DFT results

PET-OMAD-S (machine-learned potential) predicts that RhIrAl2 (P4/mmm) has a V/N of 13 Å³ per atom.

r2SCAN gives Cu2ZrCl6 (P-3) an E_form of -1.4 eV/atom.

r2SCAN predicts that ordered Hf0.25Zr0.25Ti0.5N (I-4m2) has a unit-cell edge length a of 4.423 Å, a lattice constant c of 8.806 Å, a calculated density of 8.126 g/cm³ and an avg. NN distance rNN of 2.181 Å.

r2SCAN predicts that KTiCl3 (Pnma) has a calculated Eg of 0.9 eV.

PET-OMat-S (machine-learned potential) gives ordered In0.6Ga0.4As0.2Sb0.8 (R3m) an E_form of -0.1 eV/atom.

r2SCAN+D3(BJ) predicts that ZrSiC2 (P6_3mc) (remark: doubtful) has a static dielectric constant ε0 of 18.

r2SCAN gives ScZrTaB6 (P-6m2) a calculated Eg of 0.0 eV.

GW (G0W0@LDA) gives zincblende AlP (F-43m) a calculated Eg of 2.4 eV. As measured, it has a band gap of 2.43 eV.